Computed values

According to PET-OMAD-S (machine-learned potential), tetragonal Ba<sub>2</sub>Bi (I4/mmm) has a unit cell volume (Z = 4) of 518.1 Å³.
According to r2SCANh, wolframite-type scandium orthotantalate has a unit cell volume of 138.8 Å³ and a number of atoms in the cell of 12.
At the SevenNet-0 (machine-learned potential) level, tetragonal Cs<sub>3</sub>TeO<sub>4</sub>F (I4/mcm) shows a unit cell volume (Z = 4) of 912.9 Å³.
According to r2SCAN+U, Mn3SbO8 (P63mc) has a unit cell volume (24 atoms) of 268.1 Å³ and a volume per atom of 11.17 Å³.
According to DFT (PBE), tetragonal Ca<sub>5</sub>SbAs<sub>2</sub> (I4/mcm) has a unit cell volume of 908.2 Å³ and a number of formula units Z of 4.
According to vdW-DF2, tetragonal Cs<sub>2</sub>InH<sub>5</sub> (P4/mmm) has a unit cell volume (8 atoms) of 189.0 Å³.
According to r2SCAN meta-GGA, ScRhCuAl (F-43m) has a unit cell volume (Z = 4) of 237.8 Å³.
At the r2SCAN meta-GGA level, tetragonal Hf<sub>3</sub>Si<sub>2</sub> (P4/mbm) shows a unit cell volume (10 atoms) of 179.3 Å³ and a volume per atom of 17.93 Å³.